DFT results

| crystal | symmetry | theory | net moment per formula unit [μB] |
|---|---|---|---|
| Ba₂La₄O₃N₃ | P-3m1 | r2SCAN+rVV10 | 0.00 |